{"compound": "CaNiN", "space_group": "P4/mmm", "method": "DFT-PBEsol", "theoretical electronic band gap [eV]": 0.00}
{"compound": "non-crystalline Hf0.56Zr0.32Al0.12O1.64N0.2", "method": "r²SCAN+rVV10", "remark": "a learned potential made the glass; this method failed its lab check; its conductivities tend to be low", "Allen-Feldman thermal conductivity at 600 K [W/mK]": 1.01}